Computed values

Crystal; Space group; System; Theory; Result
BaZn2P2; I4/mmm; temperature: 300; self-consistent phonons (a learned potential corrected by r2SCAN, on DFT's structure as the potential relaxed it when warm); "vibrational entropy at 300 K by SCPH in a potential corrected to r2SCAN 177.5 J/(mol K); lowest temperature of dynamical stability from SCPH with an r2SCAN-corrected MLIP 0.0 K"
Al2SnSb2; Pnma; temperature: 300; self-consistent phonons (a learned potential corrected by r2SCAN+rVV10, on DFT's structure as the potential relaxed it when warm); "vibrational entropy at 300 K by SCPH in a potential corrected to r2SCAN 173.5 J/(mol K); lowest temperature of dynamical stability from SCPH with an r2SCAN-corrected MLIP 0.0 K"
spinel ZnGa2O4; Fd-3m; temperature: 300; self-consistent phonons (a learned potential corrected by r2SCAN, on DFT's structure as the potential relaxed it when warm); "vibrational entropy at 300 K by SCPH in a potential corrected to r2SCAN 119.7 J/(mol K); lowest temperature of dynamical stability from SCPH with an r2SCAN-corrected MLIP 0.0 K"
ZrO(SO4) (zirconyl sulfate); I-4m2, #119; temperature: 300; self-consistent phonons (a learned potential corrected by r2SCAN, on DFT's structure as the potential relaxed it when warm); vibrational entropy at 300 K by SCPH in a potential corrected to r2SCAN 120.4 J/(mol K)